When Cr₃InMg₂S₈ (R3̄m, #166) is calculated with DFT-r2SCAN, the one-dimensional rms displacement of Mg atoms at 0 K is 0.056 Å, the one-dimensional rms displacement of In atoms at 0 K is 0.039 Å, the one-dimensional rms displacement of Cr atoms at 0 K is 0.042 Å and the one-dimensional rms displacement of S atoms at 0 K is 0.049 Å.

When CoSr₂Si₂O₇ (P4̄2₁m, #113) is calculated with r2SCAN+U, the one-dimensional rms displacement of Sr atoms at 0 K is 0.042 Å, the one-dimensional rms displacement of Co atoms at 0 K is 0.042 Å, the one-dimensional rms displacement of Si atoms at 0 K is 0.042 Å and the one-dimensional rms displacement of O atoms at 0 K is 0.060 Å.

We ran DFT-r2SCAN on olivine-type Mn₂SiS₄ (Pnma, #62) and found that its one-dimensional rms displacement of Mn atoms at 0 K is 0.052 Å, its one-dimensional rms displacement of Si atoms at 0 K is 0.048 Å and its one-dimensional rms displacement of S atoms at 0 K is 0.052 Å.

We ran DFT-r2SCAN on W₃Lu₂Ba₆O₁₈ (R3̄m, #166) and found that its one-dimensional rms displacement of Ba atoms at 0 K is 0.037 Å, its one-dimensional rms displacement of Lu atoms at 0 K is 0.028 Å, its one-dimensional rms displacement of W atoms at 0 K is 0.026 Å and its one-dimensional rms displacement of O atoms at 0 K is 0.061 Å.

When Y₄CaSi₃O₁₃ (P6₃, #173) is calculated with DFT-r2SCAN, the one-dimensional rms displacement of Ca atoms at 0 K is 0.049 Å, the one-dimensional rms displacement of Y atoms at 0 K is 0.036 Å, the one-dimensional rms displacement of Si atoms at 0 K is 0.040 Å and the one-dimensional rms displacement of O atoms at 0 K is 0.058 Å.

We ran DFT-r2SCAN on melilite-type ZnSr₂Ge₂O₇ and found that its one-dimensional rms displacement of Sr atoms at 0 K is 0.043 Å, its one-dimensional rms displacement of Zn atoms at 0 K is 0.043 Å, its one-dimensional rms displacement of Ge atoms at 0 K is 0.037 Å and its one-dimensional rms displacement of O atoms at 0 K is 0.062 Å.

When KZn2(BO3)Cl2 (R32) is calculated with DFT-r2SCAN, the one-dimensional rms displacement of K atoms at 0 K is 0.074 Å, the one-dimensional rms displacement of Zn atoms at 0 K is 0.046 Å, the one-dimensional rms displacement of B atoms at 0 K is 0.056 Å, the one-dimensional rms displacement of O atoms at 0 K is 0.064 Å and the one-dimensional rms displacement of Cl atoms at 0 K is 0.071 Å.

We ran DFT-r2SCAN on rubidium peroxide (Immm, #71) and found that its one-dimensional rms displacement of Rb atoms at 0 K is 0.050 Å and its one-dimensional rms displacement of O atoms at 0 K is 0.072 Å.